Within PBEsol+DMFT at 600 K, paramagnetic, Ca2TiVN4 in P4mm is found to have a m*/m_DFT from DMFT of 2.85, a DMFT electronic specific heat coefficient per formula unit of 24.2 mJ/(mol K²), a max. local √⟨m_z²⟩ (DMFT) of 1.68 μB, a largest long-lived local moment along one axis in paramagnetic DMFT of 0.75 μB and a charge gap of the paramagnetic DMFT solution of 0.0 eV.